Calculations on electron transport in BeCdTe2 (Cm) with r2SCAN + SOC yield a highest power factor over relaxation time (with a coefficient of at least 100 microvolt per K, 300 K) of 16 ×10¹⁰ W/(m K² s).